glassy Ti<sub>0.74</sub>Nb<sub>0.2</sub>Si<sub>0.06</sub>O<sub>2.1</sub> by r2SCAN+rVV10 (remark: a learned potential made the glass) -> average Born dynamical charge of niobium 6.37 e, average Born dynamical charge of oxygen -2.57 e, average Born dynamical charge of silicon 4.25 e, average Born dynamical charge of titanium 5.27 e
AlAu<sub>5</sub>Pd<sub>6</sub> (Immm, #71) by r²SCAN -> L* value 82, CIE 1976 a* coordinate 1, b* 5, CIELAB chroma 5
Pt<sub>3</sub>Yb<sub>5</sub> (P6<sub>3</sub>/mcm, #193) by r²SCAN -> ε<sub>2</sub>^inter(0.5 eV) 60, ε<sub>2</sub>^inter(0.75 eV) 47, ε<sub>2</sub>^inter(1 eV) 39, ε<sub>2</sub>^inter(1.25 eV) 30, ε<sub>2</sub>^inter(1.5 eV) 26, ε<sub>2</sub>^inter(2 eV) 23
BaZn2AlSn (I4mm) by SevenNet-0 (machine-learned potential) (remark: doubtful: it relaxed to a cell whose proportions differ from the given one's by over 8%) -> c<sub>44</sub> 9.30 GPa, VRH Poisson's ratio 0.377, longitudinal wave velocity of the polycrystalline aggregate 3.058 km/s, v<sub>t</sub> (polycrystal) 1.360 km/s, elastic Debye temperature θ<sub>D</sub> 156.8 K